Simulation summary

r2SCAN predicts that La6Pd13Zn4 (Im-3m) has a highest phonon energy of 24 meV. r2SCAN gives L12 TiPt3 (Pm-3m) a highest phonon energy of 32 meV.